DFT results

formula; theory; directionally averaged coefficient of linear thermal expansion at 300 K from HSE06 within the full quasiharmonic approximation [×10⁻⁶ K⁻¹]; proportion of the positive thermal expansion contribution cancelled by negative-Grüneisen phonons at 300 K in HSE06 [%]
LiMgPdSn-type TiVCrAl; hybrid DFT (HSE06); 9.8; 0.00